{"compound": "monoclinic Ba4AsPCl2", "space_group": "No. 10", "method": "hybrid DFT (HSE06)", "computed energy gap [eV]": 1.7}
{"compound": "Mg4ZnCdO6", "space_group": "C2/m", "method": "hybrid DFT (HSE06)", "computed energy gap [eV]": 4.2}